Simulation summary

| Formula | Symmetry | Case | Functional | Remark | γ_surf [J/m2] |
|---|---|---|---|---|---|
| Ba2Te7O16 (100) | No. 5 | - | DFT-r2SCAN | - | 0.4 |
| rock-salt CaTe (110) | - | CaTe-terminated, with CaTe beneath | r2SCAN+rVV10 | - | 0.8 |
| double perovskite Sr2ScNbO6 (010) | No. 14 | - | DFT-r2SCAN | - | 1.3 |
| ordered Cd0.25Zn0.75Se (100) | No. 215 | - | DFT-r2SCAN | - | 0.5 |
| VSi2 (011) | No. 68 | - | DFT-r2SCAN | - | 2.1 |
| RuIr2Ge7 (211) | No. 139 | - | DFT-r2SCAN | - | 1.1 |
| antiperovskite Cr3NAs (100) | - | 7.9 Å thick film | DFT-r2SCAN | doubtful: the cells may be in different spin or electronic states, so their differences needn't come from the stated change | 0.5 |
| Mg2Au | Pnma | (210) surface, ending in MgAu over Mg | DFT-r2SCAN | - | 0.9 |